Simulation summary

We ran DFT-PBEsol on InZr4N3 (space group P63/mmc) and found that its unit cell volume (16 atoms) is 229.9 Å³. When Pt2PoO4 (space group I41/a) is calculated with DFT-r2SCAN, the conventional cell volume (28 atoms) is 350.6 Å³. When Zr$_{6}$C$_{2}$N (space group P$\bar{3}$1m) is calculated with DFT-PBEsol, the volume of the conventional unit cell (Z = 1) is 148.5 Å³ and the volume per atom is 16.50 Å³. We ran DFT-PBEsol on Ta$_{3}$Sb (space group Pm$\bar{3}$n) and found that its volume of the conventional unit cell (8 atoms) is 143.8 Å³ and its volume per atom is 17.98 Å³. We ran HSE06+D3 on Cu2InGaTe4 (space group I-4) and found that its unit cell volume is 441.4 Å³ and its number of formula units Z is 2. We ran HSE06+D3 on wurtz-stannite Li$_{2}$CdGeS$_{4}$ and found that its unit-cell volume is 323.2 Å³ and its number of formula units Z is 2. When TiCo$_{2}$Al$_{2}$ (space group I4/mmm) is calculated with PET-OMat-S (machine-learned potential), the conventional cell volume (10 atoms) is 134.2 Å³. When Na2AlH5 (space group P4/mmm) is calculated with DFT (LDA), the cell volume V (8 atoms) is 90.57 Å³. When ordered PbS$_{0.5}$Se$_{0.5}$ (space group R$\bar{3}$m) is calculated with PET-OMAD-S (machine-learned potential), the unit cell volume (hexagonal axes) is 324.7 Å³ and the number of atoms in the cell is 12. We ran PET-OMat-S (machine-learned potential) on ordered Mg$_{0.5}$Zn$_{1.5}$SiS$_{4}$ (space group R$\bar{3}$m) and found that its conventional cell volume (hexagonal axes, 42 atoms) is 775.9 Å³. When δ-WC is calculated with HSE12+SOC, the unit cell volume is 20.48 Å³ and the number of atoms in the cell is 2. We ran DFT-r2SCAN on Mg$_{3}$PBr$_{3}$ (space group Pm) and found that its unit cell volume (7 atoms) is 209.2 Å³. When Y$_{3}$CH$_{5}$ (space group P$\bar{6}$2m) is calculated with AM05, the volume of the conventional unit cell (9 atoms) is 111.5 Å³. When BeCdSe$_{2}$ (space group P$\bar{4}$m2) is calculated with rVV10, the cell volume V is 92.71 Å³ and the number of formula units Z is 1. When Pd2NiBi (space group Pmma) is calculated with DFT-PBE, the conventional cell volume is 267.4 Å³ and the number of formula units Z is 4. We ran DFT-PBEsol on VMo$_{4}$Ge$_{3}$ (space group I4/mcm) and found that its unit cell volume is 462.7 Å³ and its number of formula units Z is 4.